- CsP$_2$S$_6$Tl (Imm2): DFT (PBE) cell volume V (Z = 2) 635.4 Å³, volume per atom 31.77 Å³
- AlW5 (C2/m): hybrid DFT (HSE06) cell volume V (12 atoms) 187.6 Å³, volume per atom 15.64 Å³
- GeO$_4$Ti (P312): rigid-ion Morse (force field) (remark: doubtful) cell volume V 264.1 Å³, number of formula units Z 2
- CaTe$_4$Zn$_3$ (Amm2): DFT (PBE) cell volume V (16 atoms) 556.7 Å³
- half-Heusler HfNiSi: DFT (PBEsol) cell volume V 187.2 Å³, number of atoms in the cell 12
- Cs3Ho2YS6 (C2/m): r²SCAN+rVV10 cell volume V 680.6 Å³, number of formula units Z 2
- F$_4$RbSc (Cmcm): DFT (r2SCAN) cell volume V (Z = 8) 848.2 Å³, volume per atom 17.67 Å³
- CdMn$_2$Te$_3$ (P3m1): MACE-MPA-0 (machine-learned potential) cell volume V 313.6 Å³, number of atoms in the cell 12, volume per atom 26.13 Å³
- PSbSnZn (Cc): r²SCAN+rVV10 cell volume V (Z = 4) 421.3 Å³, volume per atom 26.33 Å³
- Ag$_2$S$_2$SnTe$_2$Zn (Ama2): MACE-MPA-0 (machine-learned potential) cell volume V (32 atoms) 904.5 Å³, volume per atom 28.27 Å³
- S$_3$Sc$_2$ (Fddd): DFT (r2SCAN) cell volume V 1708 Å³, number of atoms in the cell 80
- CN$_2$TiV$_2$ (P3m1): AM05 cell volume V (6 atoms) 53.64 Å³
- CdH$_4$O$_4$P$_2$ (C2/c): r²SCAN+D4 cell volume V 519.2 Å³, number of formula units Z 4
- Pt: DFT-LDA cell volume V (4 atoms) 58.82 Å³, volume per atom 14.70 Å³
- CuS (P4$_2$/mmc): hybrid DFT (HSE06) cell volume V (Z = 2) 72.92 Å³, volume per atom 18.23 Å³
- Ag2P2O7 (C2/m): hybrid DFT (HSE06) cell volume V 286.5 Å³, number of atoms in the cell 22, volume per atom 13.02 Å³
- RhSnS (P21/c): r²SCAN+rVV10 cell volume V (12 atoms) 222.4 Å³
- half-Heusler GePtTi (F$\bar{4}$3m): AM05 cell volume V 208.3 Å³, number of formula units Z 4
- B1 OZn: DFT-LDA cell volume V (Z = 4) 75.06 Å³
- MoPt2 (I4/mmm): optB86b-vdW cell volume V (6 atoms) 93.20 Å³, volume per atom 15.53 Å³
- Zr4Pt7Ge6 (Im-3m): DFT (r2SCAN) cell volume V 575.1 Å³, number of formula units Z 2
- CsSr2Nb3O10 (P4/mmm): DFT (r2SCAN) cell volume V (Z = 1) 239.7 Å³
- Te$_8$TiW (P422): MACE-MPA-0 (machine-learned potential) cell volume V 291.2 Å³, number of formula units Z 1
- ordered MgS$_{0.6}$Se$_{0.4}$ (R3m): DFT (PBE) cell volume V (hexagonal axes) 736.1 Å³, number of atoms in the cell 30